Computed values

In3SbS6 (P21/m) by r2SCAN with spin–orbit coupling => undoped conductivity over relaxation time (900 K) 0.00015 ×10¹⁸ per Ω m s
MoCoB (Pnma, no. 62) by r2SCAN with spin–orbit coupling (remark: The undoped crystal's own electrons and holes change the coefficient by 10 μV/K or more up to 10²¹ per cm³ at 300 K, up to 10²¹ at 600 K and up to 10²¹ at 900 K, and the second set's often at heavier doping and lower temperature too. Those values hang on the overlap, and on giving electrons and holes the same relaxation time. r2SCAN can close a real gap. HSE06 gives these bands no gap) => undoped conductivity over relaxation time (300 K) 73 ×10¹⁸ per Ω m s, undoped conductivity over relaxation time (600 K) 83 ×10¹⁸ per Ω m s, undoped conductivity over relaxation time (900 K) 94 ×10¹⁸ per Ω m s
ZrSn2Se4 (Pbam) by r2SCAN with spin–orbit coupling (remark: The undoped crystal's own electrons and holes change the coefficient by 10 μV/K or more up to 10¹⁸ per cm³ at 600 K and up to 10¹⁹ at 900 K, and the second set's often at heavier doping and lower temperature too. Those values hang on the gap, and on giving electrons and holes the same relaxation time. r2SCAN usually makes a gap too narrow. HSE06 gives these bands a gap of 0.99 eV) => undoped conductivity over relaxation time (a, 600 K) 0.011 ×10¹⁸ per Ω m s, undoped conductivity over relaxation time (a, 900 K) 0.15 ×10¹⁸ per Ω m s, undoped conductivity over relaxation time (b, 600 K) 0.0036 ×10¹⁸ per Ω m s, undoped conductivity over relaxation time (b, 900 K) 0.052 ×10¹⁸ per Ω m s, undoped conductivity over relaxation time (c, 600 K) 0.024 ×10¹⁸ per Ω m s, undoped conductivity over relaxation time (c, 900 K) 0.40 ×10¹⁸ per Ω m s
Ag2SnTe2Se (Cmc2_1, no. 36) by r2SCAN with spin–orbit coupling (remark: The undoped crystal's own electrons and holes change the coefficient by 10 μV/K or more up to 10¹⁹ per cm³ at 300 K, up to 10²⁰ at 600 K and up to 10²⁰ at 900 K, and the second set's often at heavier doping and lower temperature too. Those values, of which some even have their sign reversed, hang on the gap, and on giving electrons and holes the same relaxation time. r2SCAN usually makes a gap too narrow. HSE06 gives these bands a gap of 0.37 eV) => undoped conductivity over relaxation time (c, 300 K) 0.30 ×10¹⁸ per Ω m s, undoped conductivity over relaxation time (c, 600 K) 1.6 ×10¹⁸ per Ω m s, undoped conductivity over relaxation time (c, 900 K) 3.2 ×10¹⁸ per Ω m s